DFT (LDA) gives LaRh₃SiB (P-6m2) a total magnetic moment per formula unit of 0.00 Bohr magnetons. DFT-r2SCAN gives Hf₂MnB₂ (P4/mbm) a total magnetic moment per formula unit of 0.00 Bohr magnetons. DFT-r2SCAN gives Cs₅TlTa₅VF₃₆ (P-1) a total magnetic moment per formula unit of 0.00 Bohr magnetons. r2SCAN+rVV10 gives Sr6PtBi2 (P-62m) a total magnetic moment per formula unit of 0.86 Bohr magnetons.